Ti3TaC3 (titanium tantalum carbide) [Cmcm] by r2SCAN → unit cell volume (28 atoms) 325.3 Å³
Ba4Au3Ge20 (barium gold germanide) [Pm-3n] by r2SCAN+rVV10 → unit cell volume (54 atoms) 1256 Å³
MgCd2ZnS2O2 [Pm] by PBE0-1/3 → unit cell volume (8 atoms) 143.2 Å³, volume per atom 17.90 Å³
Ca-Y-Mg compound Ca3Y2Mg4 [P-3m1] by r2SCAN → unit cell volume 276.3 Å³, number of formula units Z 1
Al3PAsSb [P3m1] by PBEsol → unit cell volume 143.8 Å³, number of formula units Z 1
Ba2Ni3Fe8Sb2O22 [C2/m] by r2SCAN+U → unit cell volume (74 atoms) 868.0 Å³
MgSn2HgSe4 (magnesium tin mercury selenide) [P2/m] by r2SCAN → unit cell volume 198.2 Å³, number of formula units Z 1, volume per atom 24.78 Å³
MnWCl5 (manganese tungsten chloride) [P-6] by r2SCAN+U → unit cell volume 434.4 Å³, number of formula units Z 2
KPH [P1] by PET-MAD-S 1.6 (machine-learned potential) → unit cell volume 153.6 Å³, number of atoms in the cell 6, volume per atom 25.61 Å³
SnSi4 [Imma] by PET-OMat-S (machine-learned potential) → unit cell volume 461.9 Å³, number of formula units Z 4
Sr3OTe2 [P-3m1] by LDA → unit cell volume 166.0 Å³, number of atoms in the cell 6
Sc5SiSe4 [I4/m] by LDA → unit cell volume (Z = 2) 387.0 Å³